Cd₂Sn₂As₃P (C2, no. 5) by HSEsol -> unit cell volume (16 atoms) 428.0 Å³
Nb2O5 (Ama2) by DFT (PBEsol) -> unit cell volume (28 atoms) 635.8 Å³
Au₂CdZn (Fm3̄m, no. 225) by r2SCAN+rVV10 -> unit cell volume 272.0 Å³, number of formula units Z 4
Sn₃SiGe₄ (R3, no. 146) by DFT (PBE) -> unit cell volume (hexagonal axes, 24 atoms) 602.5 Å³
Na₂Li (I4/mcm, no. 140) by SevenNet-0 (machine-learned potential) -> unit cell volume (12 atoms) 392.1 Å³, volume per atom 32.68 Å³
C₁₀H₁₈Br₂N₄Se₂Sn (P1̄, no. 2) by MACE-MPA-0+D3(BJ) (machine-learned potential) -> unit cell volume 465.5 Å³, number of formula units Z 1
BiGaO3 (P4mm) by r2SCAN+D3(BJ) -> unit cell volume (5 atoms) 63.52 Å³
beta-indium monoselenide by DFT (LDA) -> unit cell volume (8 atoms) 222.3 Å³, volume per atom 27.79 Å³
BiHg2F5 (P21/m) by DFT (r2SCAN) -> unit cell volume (Z = 2) 281.4 Å³
rubidium aluminate (Fd3̄m, no. 227) by RPBE -> unit cell volume 552.9 Å³, number of atoms in the cell 32, volume per atom 17.28 Å³
BiAs₃Te₆ (P2₁/m, no. 11) by DFT (PBEsol) -> unit cell volume (Z = 2) 612.3 Å³
Ca₂Mg₄Zn (R3̄m, no. 166) by DFT (r2SCAN) -> unit cell volume (hexagonal axes, Z = 3) 531.7 Å³
Cd4Al3GaAs4S4 (R3m) by DFT (r2SCAN) -> unit cell volume (hexagonal axes) 1146 Å³, number of formula units Z 3
Na₂BaMnP₂O₈ (P3̄m1, no. 164) by DFT (r2SCAN) -> unit cell volume 177.4 Å³, number of formula units Z 1
defect chalcopyrite mercury gallium selenide by WC -> unit cell volume 356.5 Å³, number of formula units Z 2
MgMnRu₄Ga₂ (Immm, no. 71) by PET-OMat-S (machine-learned potential) -> unit cell volume (Z = 4) 447.3 Å³, volume per atom 13.98 Å³
c-silicon by GFN1-xTB (tight binding) -> unit cell volume 175.9 Å³, number of atoms in the cell 8
VCo3 (Pm-3m) by DFT (r2SCAN) -> unit cell volume (Z = 1) 43.32 Å³
Hf₅WZn₂ (I4/mmm, no. 139) by DFT (PBEsol) (remark: doubtful: it relaxed to a cell whose proportions differ from the given one's by over 8%) -> unit cell volume 296.0 Å³, number of atoms in the cell 16
CuPt-ordered GaAlAs2 (R3m) by PET-OMAD-S (machine-learned potential) -> unit cell volume (hexagonal axes) 273.9 Å³, number of atoms in the cell 12
SrBi₂Se₄ (R3̄m, no. 166) by r2SCAN+rVV10 -> unit cell volume (hexagonal axes, 21 atoms) 619.7 Å³, volume per atom 29.51 Å³
Na₄SrSe₂F₂ (P4/mmm, no. 123) by PET-MAD-S 1.6+D3(BJ) (machine-learned potential) -> unit cell volume (Z = 1) 234.0 Å³, volume per atom 25.99 Å³
Y3Ru (Pnma) by DFT (r2SCAN) -> unit cell volume 429.6 Å³, number of formula units Z 4
silver aluminum sulfide (Ama2, no. 40) by PET-OMAD-S (machine-learned potential) -> unit cell volume (Z = 8) 668.0 Å³, volume per atom 20.88 Å³
Sc₂Mn₃Ir (P6₃/mmc, no. 194) by DFT (r2SCAN) -> unit cell volume (Z = 2) 197.0 Å³
Mn₁₀RhPd₃₃I₂ (Amm2, no. 38) by DFT (r2SCAN) -> unit cell volume 1457 Å³, number of formula units Z 2
NiRh₂S₄ (Fd3̄m, no. 227) by DFT (r2SCAN) -> unit cell volume (Z = 8) 907.8 Å³, volume per atom 16.21 Å³
TiTaAl₄ (Amm2, no. 38) by PET-OMat-S (machine-learned potential) -> unit cell volume (Z = 2) 192.3 Å³
Lu₂V₂O₇ (I4̄m2, no. 119) by DFT (PBEsol) -> unit cell volume (44 atoms) 487.1 Å³
Mg₆Zn₂Se₅STe₂ (Fmm2, no. 42) by SevenNet-0 (machine-learned potential) -> unit cell volume 1741 Å³, number of atoms in the cell 64
HfMnRhIr (F4̄3m, no. 216) by DFT (r2SCAN) -> unit cell volume 252.5 Å³, number of atoms in the cell 16
KSrP (R3̄m, no. 166) by DFT (PBEsol) -> unit cell volume (hexagonal axes) 600.3 Å³, number of atoms in the cell 18